First-principles data

r2SCAN predicts that orthorhombic ordered Si₀.₅Sn₀.₅ in I2₁2₁2₁ has a lowest Γ-point phonon frequency excluding acoustic modes (imaginary reported as negative) of 65.77 cm⁻¹, an average linear thermal expansion coefficient at 300 K of 4.293 ppm/°C, an overall Grueneisen parameter (T = 300 K) of 0.598, a CP(T = 300 K) of 22.34 J/(mol K) and an absolute entropy at 298.15 K of 30.70 J/(mol K).
harmonic phonons (r2SCAN, with PBEsol+U's Born charges) gives Y3RuO7 in C2221 an upper-to-lower edge frequency ratio of the lowest phonon band gap (r2SCAN, 1 if no gap) of 1, a vibrational zero-point energy at the r²SCAN level of 62.9 meV/atom, a r2SCAN vibrational entropy at 298 K of 220 J/(mol K) and a Cv (r2SCAN, harmonic, T = 298 K) of 216 J/(mol K).